DFT results

| Crystal | Space group | Functional | Superconducting critical temperature Tc at μ* = 0.10 without 4f magnetic moments [K] | Superconducting critical temperature Tc at μ* = 0.16 without 4f magnetic moments [K] |
|---|---|---|---|---|
| NdNiC2 | Amm2 | r2SCAN | 7.6 | 3.4 |
| LiSr4Tm3Se8 | R-3m | r2SCAN | 0.00 | 0.00 |